DFT results

| compound | symmetry | theory | remark | result |
|---|---|---|---|---|
| O2Ti | I4/mmm | r²SCAN | - | volume of the unit cell 284.6 Å³; number of atoms in the cell 24 |
| AsS | P6_3mc | r2SCAN+D3(BJ) | - | unit cell volume 96.36 Å³; number of formula units Z 2 |
| La3PSe5Th | Pmn2_1 | r2SCAN+rVV10 | - | cell volume V (20 atoms) 545.0 Å³; volume per atom 27.25 Å³ |
| rock-salt NiO | - | r²SCAN | not the ground state; doubtful | unit cell volume 73.43 Å³; number of atoms in the cell 8 |
| Ca2Ru | Fm-3m | HSE06 | - | volume of the unit cell (Z = 4) 322.5 Å³ |
| AuCuTiZn | F-43m | r²SCAN | - | unit cell volume 235.5 Å³; number of atoms in the cell 16 |
| CaMnBiBr | Pmm2 | MACE-MPA-0 (machine-learned potential) | not the ground state; doubtful: it relaxed to a cell whose proportions differ from the given one's by over 8% | conventional cell volume 120.4 Å³; number of atoms in the cell 4 |
| C2Cr4GeLa2Si3 | I4mm | PBEsol | - | unit-cell volume 342.8 Å³; number of formula units Z 2; volume per atom 14.28 Å³ |